Within r2SCAN meta-GGA, TaHfScO6 in P321 is found to have a ΔH_f of -3.54 eV/atom. Al3RhTi2 in P3m1 was studied in HSE06 hybrid DFT, where its ΔH_f equals -0.40 eV/atom. Within r2SCAN meta-GGA, MnNbSi in P-62m is found to have a ΔH_f of -0.60 eV/atom. HgLu2SiO6 in P-1 was studied in r²SCAN+rVV10, where its ΔH_f equals -3.00 eV/atom. Measurements on Na2S·5H2O (Cmcm) find a formation enthalpy of -452.7 kcal/mol for Na2S(H2O)5 (298 K). Na2S·5H2O in Cmcm was studied in r²SCAN+rVV10, where its ΔH_f equals -1.13 eV/atom. TiMn2Te6 in C2/m was studied in r²SCAN+rVV10, where its ΔH_f equals -0.52 eV/atom. Within r²SCAN+U, Mn2Pr3Sb3O14 in R-3m is found to have a ΔH_f of -2.56 eV/atom. YNa3Sb2Te6 in C2/m was studied in r²SCAN+rVV10, where its ΔH_f equals -0.88 eV/atom.